Computed values

## Hf6Pd7Ga16 (Fm-3m)
r²SCAN results
ρ: 10.34 g/cc
energy above the convex hull of competing phases: 52 meV per atom
cohesive energy per atom: 4.43 eV per atom
Fermi-level density of states: 0.16 per eV per atom

## Be2Zn3CdSe2Te4 (C2)
r²SCAN results
ρ: 5.396 g/cc
mean NN distance: 2.498 Å
a: 5.867 Å
lattice constant b: 17.79 Å
unit cell dimension c: 5.867 Å
conventional unit-cell parameter β: 90.30 deg

## a-Zr0.57Hf0.43O2
r2SCAN+rVV10 results
remark: a learned potential made the glass
mass density: 7.271 g/cc
Young's modulus E: 142.158 GPa
average coordination number of the cations: 6.560
average bond length d_avg: 2.127 Å
formation energy E_f: -3.683 eV per atom

## MgPtSn2 (R-3m)
r²SCAN results
ρ: 8.27 g/cc
energy above the convex hull of competing phases: -18 meV per atom
cohesive energy per atom: 4.04 eV per atom
Fermi-level density of states: 0.23 per eV per atom

## amorphous Si86Ta14 oxide
a learned potential results
mass density: 2.878 g/cc
number density (ρ_N): 64.494 atoms/nm³
average coordination number of the cations: 4.148

## amorphous Fe76P24
r²SCAN results
remark: a learned potential made the glass
mass density: 7.036 g/cc
formation energy E_f: -0.143 eV per atom

## a-Al0.5Ta0.33Si0.1Sr0.07O1.845
a learned potential results
mass density: 4.763 g/cc
number density (ρ_N): 73.094 atoms/nm³
average coordination number of the cations: 4.916

## Ta5Mn2 (C2/m)
r²SCAN results
ρ: 15.16 g/cc
mean NN distance: 2.663 Å
a: 10.20 Å
lattice constant b: 3.111 Å
unit cell dimension c: 7.090 Å
conventional unit-cell parameter β: 98.88 deg

## MgTeO4 (P2/c)
r²SCAN results
ρ: 5.46 g/cc
energy above the convex hull of competing phases: -54 meV per atom
cohesive energy per atom: 4.34 eV per atom

## TiSn2O4 (P42/mbc)
r2SCAN+U results
ρ: 5.36 g/cc
energy above the convex hull of competing phases: 23 meV per atom

## a-Al0.61B0.16Zr0.14Ca0.09O1.525
r2SCAN+rVV10 results
remark: a learned potential made the glass
mass density: 3.339 g/cc
Young's modulus E: 115.494 GPa
average coordination number of the cations: 4.657
average bond length d_avg: 1.887 Å
formation energy E_f: -3.189 eV per atom

## Cu2CoGe (Pmmn)
r²SCAN results
ρ: 8.96 g/cc
energy above the convex hull of competing phases: 141 meV per atom
cohesive energy per atom: 4.01 eV per atom
Fermi-level density of states: 0.35 per eV per atom

## Cr2GeO5 (P-1)
r2SCAN+U results
ρ: 5.05 g/cc
energy above the convex hull of competing phases: 1 meV per atom

## Cu2Te3 (C2/m)
optB86b-vdW results
ρ: 7.33 g/cc
energy above the convex hull of competing phases: 34 meV per atom
Fermi-level density of states: 0.41 per eV per atom

## Cd2As3P (C2)
r2SCAN+rVV10 results
ρ: 5.51 g/cc
energy above the convex hull of competing phases: 13 meV per atom
cohesive energy per atom: 2.70 eV per atom

## Hf3Co2In3 (P-62m)
r²SCAN results
ρ: 11.16 g/cc
energy above the convex hull of competing phases: 10 meV per atom
cohesive energy per atom: 4.81 eV per atom
Fermi-level density of states: 0.47 per eV per atom